Computed values

Mg3In2Al (Cmmm) by r2SCAN => modulus of elasticity in shear 24.9 GPa, E 64.3 GPa, Poisson's ratio ν 0.29, density ρ 4.27 g/cc, incompressibility K 51.1 GPa, Ranganathan–Ostoja-Starzewski anisotropy index 0.19
Zr2Ru (P4/mmm) by r2SCAN => modulus of elasticity in shear 69.3 GPa, E 178 GPa, Poisson's ratio ν 0.29, density ρ 8.20 g/cc, incompressibility K 139 GPa, Ranganathan–Ostoja-Starzewski anisotropy index 0.28
Tb2RhIr (Fm-3m) by r2SCAN => modulus of elasticity in shear 35 GPa, E 97 GPa
Th3Bi2As (C2/m) by r2SCAN+rVV10 => modulus of elasticity in shear 36 GPa, E 94 GPa
Co3GaGe2 (P6/mmm) by r2SCAN => modulus of elasticity in shear 90 GPa, E 224 GPa
FePtO4 (Cmmm) by r2SCAN+U => modulus of elasticity in shear 83.7 GPa, E 220 GPa, Poisson's ratio ν 0.32, density ρ 8.13 g/cc, incompressibility K 193 GPa, Ranganathan–Ostoja-Starzewski anisotropy index 3.4
Sc2MnGeSi (C2/m) by r2SCAN => modulus of elasticity in shear 72.8 GPa, E 175 GPa, Poisson's ratio ν 0.20, density ρ 4.65 g/cc, incompressibility K 97.5 GPa, Ranganathan–Ostoja-Starzewski anisotropy index 0.09
W2Te3Se (Pm) by r2SCAN+rVV10 => modulus of elasticity in shear 23.7 GPa, E 59.6 GPa, Poisson's ratio ν 0.26, density ρ 9.00 g/cc, incompressibility K 27.1 GPa, Ranganathan–Ostoja-Starzewski anisotropy index 7.7
Ti3Fe4Zn (P4/mmm) by r2SCAN => modulus of elasticity in shear 55.9 GPa, E 145 GPa, Poisson's ratio ν 0.30, density ρ 6.66 g/cc, incompressibility K 120 GPa, Ranganathan–Ostoja-Starzewski anisotropy index 0.23
BaMn2Fe4O11 (P63/mmc) by r2SCAN+U => modulus of elasticity in shear 105 GPa, E 268 GPa
Ni8SiP2 (Immm) by r2SCAN => modulus of elasticity in shear 77.9 GPa, E 208 GPa, Poisson's ratio ν 0.34, density ρ 7.90 g/cc, incompressibility K 214 GPa, Ranganathan–Ostoja-Starzewski anisotropy index 0.36
Pt3In (I4/mmm), no spin by r2SCAN => modulus of elasticity in shear 51 GPa, E 142 GPa
CsRu(CN)3 (I-43m) by r2SCAN+rVV10 => modulus of elasticity in shear 29 GPa, E 78 GPa
CuAl2-type Ta2Ni (I4/mcm) by r2SCAN => modulus of elasticity in shear 99 GPa, E 261 GPa
K3Nd(PO4)2 (P21/m) by r2SCAN => modulus of elasticity in shear 26.6 GPa, E 69.2 GPa, Poisson's ratio ν 0.30, density ρ 3.74 g/cc, incompressibility K 56.6 GPa, Ranganathan–Ostoja-Starzewski anisotropy index 1.3; vs measured: density 3.75 g/cm³ (monoclinic, from lattice constants)
W3Te3Se2S (Pnnm) by r2SCAN+rVV10 => modulus of elasticity in shear 33 GPa, E 79 GPa